Calculated properties

CaHfGeO₅ (space group C2/c, monoclinic) was studied in r2SCAN meta-GGA, where its principal component of the electric field gradient at the calcium site equals 5.94 ×10²¹ V/m², its calcium electric field gradient (EFG) asymmetry parameter equals 0.66, its Ca quadrupolar coupling constant CQ (absolute value) equals 5.86 MHz, its highest Ca NQR frequency equals 1.20 MHz, its principal component of the electric field gradient at the hafnium site equals -32.1 ×10²¹ V/m² and its hafnium electric field gradient (EFG) asymmetry parameter equals 0.39.
ordered Cd₀.₄Hg₀.₆S₀.₂Te₀.₈ (space group Cm, monoclinic) was studied in HSE06 hybrid DFT, where its calculated smallest valence-to-conduction band gap at the same k-point equals 0.375 eV.
Within r2SCAN meta-GGA, Eu(SCN)₂ (space group C2/c, monoclinic) is found to have a shear modulus μ of 17.4 GPa, an elastic modulus (E) of 43.6 GPa, a Poisson ratio of 0.25, a theoretical density of 3.45 g/cm^3, a bulk modulus (K) of 27.0 GPa and an elastic anisotropy (universal index) of 0.92.
Within r2SCAN+rVV10, C₂₀H₃₄N₂NiO₄P₂S₄ (space group P1̄, triclinic) is found to have a net spin moment of 0.03 μB per atom.